First-principles data

isotropic Eliashberg theory in r2SCAN run on Pd2Zn (space group I4/mmm) finished: superconducting temperature by isotropic Eliashberg theory in r2SCAN, with any correction for spin-orbit coupling = 0.0 K